Simulation summary

Pb3Cu2SSe4 in R3m, #160 by PBEsol -> unit cell volume (hexagonal axes, Z = 3) 660.4 Å³, volume per atom 22.01 Å³
MgBe3Po4 in P-43m, #215 by r2SCAN -> unit-cell volume (8 atoms) 224.9 Å³
indium tantalum telluride InTa4Te8 in R3m, #160 by r2SCAN -> unit cell volume (hexagonal axes) 1094 Å³, number of formula units Z 3
CeBr3Cl in Imma, #74 by r2SCAN+rVV10 -> cell volume V (20 atoms) 669.8 Å³
Ba2Hg(BO3)2 in C2/m, #12 by r2SCAN0 -> cell volume 419.1 Å³, number of formula units Z 2
scandium orthotantalate in C2/c, #15 by PBEsol -> conventional cell volume (Z = 4) 260.8 Å³
barium telluride Ba2Te3 in I41md, #109 by PBE -> unit cell volume (Z = 4) 789.7 Å³, volume per atom 39.49 Å³
BiAlTe3 in P21/m by SOGGA -> unit cell volume (Z = 2) 354.4 Å³
lithium monophosphide in P212121, #19 by r2SCAN -> unit cell volume 256.2 Å³, number of formula units Z 8, volume per atom 16.01 Å³
tantalum tungsten germanide Ta2W3Ge in R-3m, #166 by r2SCAN -> unit-cell volume (hexagonal axes) 301.3 Å³, number of atoms in the cell 18, volume per atom 16.74 Å³
thortveitite (Sc2Si2O7) in C2/m by PBE -> volume of the conventional unit cell 259.2 Å³, number of atoms in the cell 22
Ba2Sr2AsSbBr2 in P2/m, #10 by HSE06 -> unit cell volume 309.3 Å³, number of formula units Z 1